{"compound": "BaAu2SnSe4", "space_group": "I222", "method": "DFT (r2SCAN)", "volume of the conventional unit cell [Å³]": 476.9, "number of formula units Z": 2, "volume per atom [Å³]": 29.80}
{"compound": "cubic antimony(III) oxide", "method": "revPBE+D3", "volume of the conventional unit cell [Å³]": 1352, "number of formula units Z": 16}
{"compound": "Hf6ON", "space_group": "#148", "method": "DFT (r2SCAN)", "unit-cell volume (hexagonal axes) [Å³]": 414.0, "number of atoms in the cell": 24}
{"compound": "Cu2ZrTe3", "space_group": "#12", "method": "r2SCAN+rVV10", "unit cell volume (24 atoms) [Å³]": 595.9}
{"compound": "Mo2RhAl9", "space_group": "#149", "method": "DFT (r2SCAN)", "cell volume [Å³]": 178.8, "number of atoms in the cell": 12}
{"compound": "hexagonal close-packed aluminum", "method": "WC", "unit cell volume (2 atoms) [Å³]": 32.88}
{"compound": "SrCa2S3", "space_group": "#71", "method": "DFT (r2SCAN)", "unit cell volume (Z = 2) [Å³]": 295.4}
{"compound": "ordered Hf0.5Zr0.5Rh3", "space_group": "#123", "method": "DFT-PBEsol", "conventional cell volume (8 atoms) [Å³]": 118.6}
{"compound": "NaIrSeS", "space_group": "#8", "method": "DFT-PBEsol", "unit cell volume (8 atoms) [Å³]": 151.3}
{"compound": "Mg2Pb2Se3Te", "space_group": "#1", "method": "hybrid DFT (HSE06)", "unit cell volume [Å³]": 215.2, "number of formula units Z": 1, "volume per atom [Å³]": 26.90}
{"compound": "AlTaO4", "space_group": "Cmc21", "method": "DFT-PBEsol", "volume of the unit cell (Z = 4) [Å³]": 284.4}
{"compound": "PbSbO2I", "space_group": "#11", "method": "DFT-PBEsol", "volume of the conventional unit cell [Å³]": 235.7, "number of formula units Z": 2, "volume per atom [Å³]": 23.57}
{"compound": "MnCo2", "space_group": "#139", "method": "DFT (r2SCAN)", "volume of the unit cell (Z = 2) [Å³]": 70.56}
{"compound": "Rb6HgTe4", "space_group": "P63mc", "method": "r2SCAN+rVV10", "conventional cell volume [Å³]": 955.7, "number of formula units Z": 2}
{"compound": "Ta8Co", "space_group": "#139", "method": "DFT (r2SCAN)", "volume of the conventional unit cell (Z = 2) [Å³]": 310.3}
{"compound": "sarcopside-type nickel(II) phosphate", "method": "r2SCAN+U", "cell volume [Å³]": 277.7, "number of formula units Z": 2}
{"compound": "Ni2GeSi", "space_group": "#25", "method": "DFT-PBE", "unit-cell volume [Å³]": 50.26, "number of formula units Z": 1}
{"compound": "Sc6Bi2SbS3", "space_group": "#12", "method": "DFT (LDA)", "cell volume V (24 atoms) [Å³]": 489.8, "volume per atom [Å³]": 20.41}
{"compound": "ordered Sn0.5Si0.5O2", "space_group": "#65", "method": "vdW-DF", "volume of the unit cell [Å³]": 127.3, "number of atoms in the cell": 12}
{"compound": "B3N2As", "space_group": "I-4m2", "method": "DFT-PBEsol", "unit cell volume (12 atoms) [Å³]": 97.56, "volume per atom [Å³]": 8.130}
{"compound": "Hf8Zr12O37S", "space_group": "#1", "method": "r2SCANh", "unit cell volume [Å³]": 696.6, "number of atoms in the cell": 58, "volume per atom [Å³]": 12.01}
{"compound": "K3Ag3HgBr8", "space_group": "#166", "method": "r2SCAN+rVV10", "unit cell volume (hexagonal axes, Z = 3) [Å³]": 1346}
{"compound": "ordered In0.75Al0.25P0.75As0.25", "space_group": "#38", "method": "SCAN+rVV10", "unit-cell volume [Å³]": 394.4, "number of atoms in the cell": 16}
{"compound": "Cd3Zn3SeTe5", "space_group": "#156", "method": "r2SCAN0", "unit cell volume [Å³]": 366.9, "number of formula units Z": 1}
{"compound": "ordered Sn1.5Ge1.5N4", "space_group": "#5", "method": "DFT (r2SCAN)", "volume of the unit cell [Å³]": 365.2, "number of atoms in the cell": 28}
{"compound": "CuAuI2", "space_group": "#67", "method": "r2SCAN+rVV10", "volume of the unit cell (16 atoms) [Å³]": 463.7}
{"compound": "PtNi", "space_group": "#59", "method": "DFT-PBEsol", "volume of the conventional unit cell (4 atoms) [Å³]": 51.71}
{"compound": "Al5As3S3", "space_group": "P3m1", "method": "r2SCAN+rVV10", "unit-cell volume (Z = 1) [Å³]": 236.8}
{"compound": "Zr3Ti3NiAs2", "space_group": "#189", "method": "DFT (r2SCAN)", "volume of the conventional unit cell [Å³]": 157.3, "number of formula units Z": 1}
{"compound": "La5As3Te", "space_group": "#193", "method": "DFT (r2SCAN)", "unit cell volume [Å³]": 519.8, "number of atoms in the cell": 18}
{"compound": "CuGaGe", "space_group": "F-43m", "method": "HISS", "unit cell volume (Z = 4) [Å³]": 195.7}
{"compound": "In2Ga2N3As", "space_group": "#6", "method": "PET-OMAD-S (machine-learned potential)", "conventional cell volume (Z = 1) [Å³]": 125.9}